Calculations on tetragonal PbHg2MgS4 [No. 82] with r2SCAN yield a unit cell volume (16 atoms) of 435.3 Å³.